Simulation summary

r²SCAN run on KNaCu2TeSe (C2/m) finished: E_form = -0.70 eV/atom
r2SCAN+rVV10 run on BaGaN (barium gallium nitride) (Pmma, #51) finished: absorption cross section per unit volume of a small sphere in water from 400 to 700 nm = 13 μm²/μm³, absorption cross section per unit volume of a small sphere in water from 700 to 1350 nm = 8.6 μm²/μm³